Computed values

| Crystal | Method | Remark | n-type Schottky barrier height [eV] | p-type Schottky barrier height [eV] |
|---|---|---|---|---|
| bcc Ta(110)/tetragonal Sr2TiO4(001) interface | r2SCAN+rVV10 with HSE06 band edges | this method failed a lab check: a barrier's change between two metals on one substrate | -0.0920 | 3.63 |
| cubic FeCo(110)/hexagonal BeO(10-10) interface | r2SCAN+rVV10 with HSE06 band edges | this method failed a lab check: a barrier's change between two metals on one substrate | 5.03 | 4.57 |